Simulation summary

Calculations on Hf2RbSe6 (No. 71) with r2SCAN+rVV10 yield a cell volume of 454.1 Å³, a number of formula units Z of 2 and a volume per atom of 25.23 Å³.
Calculations on Al3N2P (No. 119) with PET-OMAD-S (machine-learned potential) yield a cell volume (Z = 2) of 158.4 Å³.
With DFT (PBEsol), we obtain for Cl4MgNa2 (No. 55) a cell volume of 306.3 Å³ and a number of formula units Z of 2.
With r2SCAN meta-GGA, we obtain for K2NaO9Ta3 (No. 164) a cell volume (Z = 1) of 189.2 Å³.
With HSE06 hybrid DFT, we obtain for Co2FeNi4Pd4Pt (No. 1) a cell volume of 163.4 Å³, a number of formula units Z of 1 and a volume per atom of 13.61 Å³.
Calculations on Li3Sb (Fm-3m) with HSE06 hybrid DFT yield a cell volume of 276.3 Å³ and a number of formula units Z of 4.
Calculations on CoMnSn (No. 194) with DFT (PBEsol) yield a cell volume of 84.03 Å³ and a number of formula units Z of 2.
Calculations on Co19Ge12 (No. 1) with r2SCAN meta-GGA yield a cell volume (31 atoms) of 381.6 Å³.